Calculated properties

r2SCAN gives ordered RhIn₀.₇₅Ga₀.₂₅ [P4/mmm] an imaginary part of the interband dielectric function at 0.5 eV of 27, an imaginary part of the interband dielectric function at 0.75 eV of 35, an imaginary part of the interband dielectric function at 1 eV of 23, an imaginary part of the interband dielectric function at 1.25 eV of 19, an imaginary part of the interband dielectric function at 1.5 eV of 17 and an imaginary part of the interband dielectric function at 2 eV of 14.

HSE06 + spin-orbit coupling predicts that electrons in the conduction band of AlYS₃ [Pnma] has a Seebeck coefficient (1e+18 cm⁻³ doping, 300 K) of -605 μV K⁻¹, a Seebeck coefficient (1e+19 cm⁻³ doping, 300 K) of -408 μV K⁻¹, a Seebeck coefficient (1e+20 cm⁻³ doping, 300 K) of -222 μV K⁻¹ and a Seebeck coefficient (1e+21 cm⁻³ doping, 300 K) of -83 μV K⁻¹.

r²SCAN+SOC predicts that Ga₂Zn₃Pd₃Ba₃Si [Cm] has a D(E) averaged from about 0.4 eV below to about 0.4 eV above EF of 0.561 states/eV per atom.

r²SCAN+rVV10 predicts that Fm-3m Co2MnSn(110) on I-42d AgAlSe2(101) has a shortest interatomic distance across the interface of 2.35 angstrom and an interface dipole of -0.11 eV.

r²SCAN and HSE06 predicts that EuBi2O4I [P4/mmm] has a strongest IR peak position of 271 cm-1, an integrated intensity of the strongest infrared absorption band of 4647 km/mol, a combined IR intensity of all vibrational modes of 7190 km/mol and a highest infrared-active longitudinal optical mode frequency of 507 cm-1.

r²SCAN+U predicts that Mg2MnO4 [Cmmm] (at 300 K) has a phononic part of the thermal conductivity for heat flow along the crystallographic a axis of 16 W/m-K, a κL along b of 13 W/m-K and a c-axis phonon thermal conductivity kph of 39 W/m-K.

r2SCAN gives InBa₂F₈ [P-1] a μ0M of 0.067 T.

r2SCAN predicts that orthorhombic-I ZrO₂ (T/K = 300) has a κL ∥ a (within one 100 nm grain) of 7.3 W/m-K, a b-axis κph within one 100 nm crystallite of 7.0 W/m-K and an intragrain lattice thermal conductivity along c for a grain size of 100 nm of 5.2 W/m-K.

r²SCAN+rVV10 predicts that the Ga_Si defect in SiO₂ [R-3] (substitution level 1/12) has a total spin magnetic moment of the cell of 1 Bohr magnetons and a maximum site-projected spin moment of 0.415 Bohr magnetons.

r²SCAN+D3(BJ)-ATM gives InYO₃ [Pnma] a lowest zone-center optical phonon frequency (negative if imaginary) of 42.13 cm-1, a ⟨ε∞⟩ of 4.216 and a zero-frequency electronic refractive index (directional average) of 2.053.

r²SCAN with HSE06 band edges gives the Zn_S defect in ordered Mg₀.₂Zn₀.₈S [P3m1] (Wyckoff site 1b, x = 1/3, y = 2/3, z = 0.82) a charge-state transition level (2+/+) referenced to the VBM of 1.69 eV, a charge-state transition level (2+/+) under the CBM of 1.77 eV, a charge-state transition level (+/0) referenced to the VBM of 2.00 eV, a charge-state transition level (+/0) under the CBM of 1.45 eV, a charge-state transition level (0/−) referenced to the VBM of 2.88 eV and a charge-state transition level (0/−) under the CBM of 0.57 eV.

r²SCAN+rVV10 predicts that GaRb₅Cl₆ [C2/m] has an electric field gradient (EFG) Vzz at gallium nuclei of -0.10 ×10²¹ V/m², a ηQ(Ga) of 0.33, an unsigned quadrupole coupling constant (QCC) of Ga of 0.414 MHz and a position of the highest-frequency peak in the gallium NQR spectrum of 0.211 MHz.

r²SCAN with HSE06 band edges gives the V_Mo defect in BaMo₄O₁₆P₂ [I-42m] (at the defect's most favorable μ limit) a ΔEf(q = 0) with the Fermi energy at the VBM of 4.71 eV, a ΔEf(q = -1) with the Fermi energy at the VBM of 6.15 eV and a ΔEf(q = -2) with the Fermi energy at the VBM of 7.80 eV.

r2SCAN predicts that Ga₂Au₄MgBa [R-3m] has a 450 nm reflectance of 65 %, a 550 nm reflectance of 62 %, a 633 nm reflectance of 69 % and a 650 nm reflectance of 70 %.

HSE06+BSE gives InMgRbCl₆ [P312] a binding energy of the first direct exciton of 1.597 eV, an energy of the first bright exciton of 3.990 eV and a refractive index at 589 nm including excitonic effects of 1.794.

HSE06 + spin-orbit coupling predicts that valence-band holes in ilmenite SnMgO₃ has a Seebeck coefficient (1e+18 cm⁻³ doping, 900 K) of 884 μV K⁻¹, a Seebeck coefficient (1e+19 cm⁻³ doping, 900 K) of 685 μV K⁻¹, a Seebeck coefficient (1e+20 cm⁻³ doping, 900 K) of 487 μV K⁻¹ and a Seebeck coefficient (1e+21 cm⁻³ doping, 900 K) of 290 μV K⁻¹.